First-principles data

r2SCAN+U run on Ni2Mn3Fe(PO4)6 (P1) finished: magnetic moment per atom = 0.03 μ_B/atom